Simulation summary

Rh2In3 (#164) by r²SCAN → phonon-limited basal-plane resistivity at 300 K 13.79 μΩ-cm, e-ph resistivity at 300 K (I ∥ c) 18.80 μΩ-cm, electron-phonon coupling parameter 0.434, 300 K electron mean free path 7.587 nm
Zr2CSb (R-3m) by r²SCAN → phonon-limited basal-plane resistivity at 300 K 29.64 μΩ-cm, e-ph resistivity at 300 K (I ∥ c) 90.33 μΩ-cm, electron-phonon coupling parameter 0.769, 300 K electron mean free path 3.380 nm
TiNb2Si2 (#127) by r²SCAN → phonon-limited basal-plane resistivity at 300 K 34.06 μΩ-cm, e-ph resistivity at 300 K (I ∥ c) 20.55 μΩ-cm, electron-phonon coupling parameter 0.156, 300 K electron mean free path 12.47 nm
Nb2Pd (#140) by r²SCAN (remark: doubtful) → phonon-limited basal-plane resistivity at 300 K 121.0 μΩ-cm, e-ph resistivity at 300 K (I ∥ c) 79.78 μΩ-cm, electron-phonon coupling parameter 1.200, 300 K electron mean free path 1.320 nm
ZrNb3C2N2 (#156) by r²SCAN → phonon-limited basal-plane resistivity at 300 K 64.41 μΩ-cm, e-ph resistivity at 300 K (I ∥ c) 825.6 μΩ-cm, electron-phonon coupling parameter 1.121, 300 K electron mean free path 1.742 nm
CaMgSn (#186) by GGA-PBEsol (remark: doubtful) → phonon-limited basal-plane resistivity at 300 K 27.93 μΩ-cm, e-ph resistivity at 300 K (I ∥ c) 53.83 μΩ-cm, electron-phonon coupling parameter 0.128, 300 K electron mean free path 20.27 nm
MgIr2In (P4/mmm) by r²SCAN → phonon-limited basal-plane resistivity at 300 K 3.377 μΩ-cm, e-ph resistivity at 300 K (I ∥ c) 3.289 μΩ-cm, electron-phonon coupling parameter 0.114, 300 K electron mean free path 36.66 nm
Ta3NbV2N6 (#174) by r²SCAN → phonon-limited basal-plane resistivity at 300 K 17.48 μΩ-cm, e-ph resistivity at 300 K (I ∥ c) 19.70 μΩ-cm, electron-phonon coupling parameter 0.123, 300 K electron mean free path 20.45 nm